Task: estimate the r2SCAN meta-GGA result for YLuAgO2 (I4mm).
Answer: volume of the unit cell 175.3 Å³, number of formula units Z 2 and volume per atom 17.53 Å³

Task: estimate the r2SCAN meta-GGA result for rhombohedral Hf2TiVN4 (R-3m).
Answer: volume of the unit cell (hexagonal axes) 249.8 Å³ and number of formula units Z 3

Task: estimate the HISS result for trigonal Nb3CrAl2B2 (P3m1).
Answer: volume of the unit cell (Z = 1) 111.8 Å³ and volume per atom 13.98 Å³

Task: estimate the EAM (force field) result for B2 CoFe (Pm-3m).
Answer: volume of the unit cell 22.74 Å³, number of atoms in the cell 2 and volume per atom 11.37 Å³

Q: What does r2SCAN meta-GGA give for cubic MoRu12 (Im-3)?
A: The volume of the unit cell is 369.4 Å³, the number of atoms in the cell is 26 and the volume per atom is 14.21 Å³.

Q: What does HSE06 hybrid DFT give for CdBi2HfO6 (R3)?
A: The volume of the unit cell (hexagonal axes) is 445.1 Å³ and the number of formula units Z is 3.

Q: What does r2SCAN+rVV10 give for trigonal InSeCl (P-3m1)?
A: The volume of the unit cell (Z = 2) is 158.0 Å³.

Q: What does r2SCAN+U give for monoclinic Bi5Fe2O12 (C2/m)?
A: The volume of the unit cell (38 atoms) is 517.6 Å³.

Q: What does DFT (PBE) give for Sr4Hf2ZrNbO12 (I4/mmm)?
A: The volume of the unit cell is 563.1 Å³ and the number of formula units Z is 2.

Q: What does DFT-LDA give for tetragonal Bi2O2Te (I4/mmm)?
A: The volume of the unit cell is 194.9 Å³, the number of atoms in the cell is 10 and the volume per atom is 19.49 Å³.

Q: What does TM give for LiO (Fm-3m)?
A: The volume of the unit cell is 64.03 Å³ and the number of atoms in the cell is 8.

Q: What does SCAN give for B1 InN?
A: The volume of the unit cell is 100.6 Å³ and the number of atoms in the cell is 8.

Q: What does r2SCANh give for MgHgO2 (R-3m)?
A: The volume of the unit cell (hexagonal axes) is 158.9 Å³, the number of formula units Z is 3 and the volume per atom is 13.24 Å³.

Q: What does r2SCAN meta-GGA give for tetragonal NiAg5Al2 (P4/mmm)?
A: The volume of the unit cell is 124.6 Å³ and the number of formula units Z is 1.

Q: What does r2SCAN meta-GGA give for monoclinic Ca2Zn3Ga2 (C2/m)?
A: The volume of the unit cell (Z = 2) is 279.2 Å³.

Q: What does SevenNet-l3i5 (machine-learned potential) give for tetragonal HfWO5 (I4mm)?
A: The volume of the unit cell (Z = 2) is 277.8 Å³.

Task: estimate the r2SCANh result for Lu3AlC3 (Pnma).
Answer: volume of the unit cell (28 atoms) 403.8 Å³

Q: What does r2SCAN meta-GGA give for tetragonal Y5MgAu4 (P4/mmm)?
A: The volume of the unit cell is 239.9 Å³ and the number of formula units Z is 1.

Q: What does DFT (PBEsol) give for V5Ru6Zn (Cmmm)?
A: The volume of the unit cell (24 atoms) is 313.7 Å³.

Q: What does HSE06 hybrid DFT give for SiCCl3F3 (C2/m)?
A: The volume of the unit cell is 938.9 Å³ and the number of atoms in the cell is 32.

Task: estimate the r2SCAN+rVV10 result for Rh4NiIn5 (P4/mmm).
Answer: volume of the unit cell (10 atoms) 160.0 Å³

Task: estimate the r2SCAN meta-GGA result for LiAu3Sn4 (P63mc).
Answer: volume of the unit cell 367.2 Å³ and number of atoms in the cell 16

Q: What does r2SCAN meta-GGA give for cubic Cu3MnTe4 (P-43m)?
A: The volume of the unit cell (8 atoms) is 199.0 Å³ and the volume per atom is 24.87 Å³.

Task: estimate the DFT-LDA result for orthorhombic TiSiO4 (Cmmm).
Answer: volume of the unit cell 107.1 Å³, number of formula units Z 2 and volume per atom 8.924 Å³

Task: estimate the rVV10 result for fcc Rn.
Answer: volume of the unit cell (4 atoms) 238.7 Å³

Q: What does r2SCAN meta-GGA give for monoclinic Rb2GaAlSn4 (P21)?
A: The volume of the unit cell (16 atoms) is 490.4 Å³.

Q: What does r2SCAN meta-GGA give for L21 Co2FeGa?
A: The volume of the unit cell (Z = 4) is 182.4 Å³ and the volume per atom is 11.40 Å³.

Q: What does DFT (PBE) give for trigonal Y2O2Se (P-3m1)?
A: The volume of the unit cell (Z = 1) is 87.55 Å³.

Q: What does PET-OMAD-S (machine-learned potential) give for hexagonal Sc6FeSb2 (P-62m)?
A: The volume of the unit cell is 189.4 Å³, the number of atoms in the cell is 9 and the volume per atom is 21.05 Å³.

Task: estimate the r2SCAN+rVV10 result for tetragonal Ba2Ca2P2O (I4/mmm).
Answer: volume of the unit cell (Z = 2) 355.9 Å³

Task: estimate the r2SCAN+rVV10 result for monoclinic La2YO3 (C2/m).
Answer: volume of the unit cell (24 atoms) 383.0 Å³

Q: What does r2SCAN meta-GGA give for KAuAt4O12 (C2)?
A: The volume of the unit cell is 540.4 Å³, the number of formula units Z is 2 and the volume per atom is 15.01 Å³.